DFT results

NbZn (P4/nmm, #129) | HSE03 | N(E) within ~0.4 eV of EF 0.721 states/eV per atom